| Formula | Space group | System | Method | Remark | Result |
|---|---|---|---|---|---|
| film of GeAsSe(001) [Pnna] on Xe(111) [Fm-3m] | - | - | r²SCAN+rVV10 with HSE06 band edges | - | valence band offset of GeAsSe with respect to Xe 1.96 eV; conduction band offset of GeAsSe with respect to Xe -2.74 eV |
| orthorhombic Hf4ZrN6 | Cmcm | - | r2SCAN meta-GGA | - | imaginary part of the interband dielectric function at 3 eV 2.6; imaginary part of the interband dielectric function at 5 eV 7.4 |
| AgGePS | Pca21 | - | r²SCAN+rVV10 | - | mean atomic volume 21.2 Å³/atom |
| hexagonal Ba3Ca3As2P4 | P-62m | Lu_{Ba} defect, 16.7% Lu | HSE06 hybrid DFT | - | calculated HOMO-LUMO energy gap ΔE_HL 0.000 eV |
| In3GaSe4 | P1 | - | HLE17 | - | calculated max. energy gap near E_F 0.947 eV; calculated HOMO-LUMO energy gap ΔE_HL 0.947 eV |
| trigonal LaAl2Si2 | P-3m1 | +1% biaxial strain in the (0001) plane | HISS | - | min. optical phonon freq. at Γ (imag. as negative) 138.3 cm^-1 |
| Hf3ZrS7Te | P3m1 | - | r²SCAN+D3(BJ) | - | unit-cell parameter a 3.669 Å; unit cell dimension c 24.08 Å |
| Bi(0001) on Ta2O5(110) | - | - | r²SCAN+rVV10 with HSE06 band edges | - | E_c − E_F at the interface 2.10 eV |
| Ca3Ni6PtB2 | R-3m | - | r2SCAN meta-GGA | - | imaginary part of the interband dielectric function at 0.5 eV 74; imaginary part of the interband dielectric function at 0.75 eV 73; imaginary part of the interband dielectric function at 1 eV 44; imaginary part of the interband dielectric function at 1.25 eV 35; imaginary part of the interband dielectric function at 1.5 eV 26; imaginary part of the interband dielectric function at 2 eV 15 |
| monoclinic Rb2TlSbCl6 | P2_1/c | - | r²SCAN+rVV10 | - | occupied Sb 5s band center relative to the valence band maximum -7.76 eV; Sb 5p electron count per atom (filled states) 1.9; Cl 3p electron count per atom (filled states) 5.5; occupied Cl 3p band center relative to the valence band maximum -2.96 eV |
| orthorhombic Cd2OS | Pmmn | - | HSE06 hybrid DFT | - | calculated band-gap energy 1.16 eV |
| orthorhombic KNbTeO6 | Ima2 | - | r2SCAN meta-GGA | - | E_f -2.04 eV/atom |
| tetragonal Zr2TaRh | P4/mmm | - | r2SCAN meta-GGA | - | intraband plasma frequency 4.71 eV; RMS Fermi velocity 4.59 ×10⁵ m/s; ρ_0λ product 11.1 ×10⁻¹⁶ Ω m²; lowest free-carrier plasma energy 3.31 eV; largest principal plasma frequency 5.27 eV; figure of merit ρλ along the optimal transport axis 9.12 ×10⁻¹⁶ Ω m² |
| CoAlCr4S8 | F-43m | - | r²SCAN and HSE06 | signs depend on the cell's orientation | piezoelectric modulus e14 -0.18 C/m2 |
| monoclinic Nd4Ga2O9 | P2_1/c | - | r2SCAN meta-GGA | - | bulk modulus K 124 GPa |
| orthorhombic Tb2SnS5 | Pbam | - | r2SCAN meta-GGA | - | hole Fröhlich coupling constant 1.2; dimensionless Fröhlich coupling strength for conduction electrons 0.64 |
| SrGe in contact with AlN(000-1) | - | - | r2SCAN meta-GGA | - | areal energy density of the interface 1.57 J/m2 |
| orthorhombic ZrW2B4 | Immm | - | r2SCAN meta-GGA | - | Zr 4d electron count per atom (filled states) 3.1; occupied Zr 4d band center relative to the Fermi level -4.43 eV; W 5d electron count per atom (filled states) 4.9; occupied W 5d band center relative to the Fermi level -4.15 eV; B 2p electron count per atom (filled states) 2.5; occupied B 2p band center relative to the Fermi level -5.60 eV |
| orthorhombic La2Pd2Ge3 | Cmcm | - | r2SCAN meta-GGA | - | interband ε_2 averaged over 800–2500 nm 26 |
| trigonal GaBNP | P3m1 | -1.5% biaxial strain in the (10-10) plane | r2SCAN meta-GGA | - | unit cell dimension c 5.280 Å; crystallographic density D_x 4.525 g/cm3; average nearest-neighbor distance ⟨d_NN⟩ 1.765 Å; distance from phosphorus to the closest atom in its first coordination shell 1.963 Å; first-shell P bond distance (max.) 1.980 Å; strain perpendicular to the (10-10) plane 0.561 % |
| orthorhombic MgAuZn4 | Cmcm | - | r2SCAN meta-GGA | - | Fermi-level DOS projected onto Au 5d orbitals (per eV per Au atom) 0.047; Fermi-level DOS projected onto Zn 3d orbitals (per eV per Zn atom) 0.006 |
| rhombohedral Al6C3N2 | R-3m | - | r2SCAN meta-GGA | - | E_f -0.68 eV/atom |
| monoclinic Cu2TiSe3 | C2/m | V_{Cu} defect, site 4i at 0.29 0 0.56, in the growth that favours it most | r²SCAN with HSE06 band edges | - | energy of defect formation with the Fermi level at the gap centre -0.01 eV |
| (001)-oriented tetragonal Ba2MnZn2As2O2 surface | I4/mmm | outermost layer half a plane of Ba, subsurface As | r2SCAN meta-GGA | - | electron work function 1.07 eV |